Computed values

r2SCAN+U predicts that K5Pu3O12 (P-62m) has a current spin polarisation P of 100 %.

r2SCAN+rVV10 predicts that K2US3 (No. 12) has a current spin polarisation P of 100 %.

DFT-r2SCAN gives RbMn4S8 (R-3m) a current spin polarisation P of -43 %.

DFT-r2SCAN predicts that Na3Cr3VSe8 (No. 166) has a current spin polarisation P of 99 %.

r2SCAN+rVV10 gives PaS3 (P21/m) a current spin polarisation P of 100 %.